{"compound": "CuK2LiTe2", "space_group": "P-4m2, tetragonal", "method": "DFT-HSE06", "calculated minimum direct energy gap [eV]": 2.23}
{"compound": "Li7S6Sb", "space_group": "R3, rhombohedral", "method": "DFT-HSE06", "calculated minimum direct energy gap [eV]": 1.81}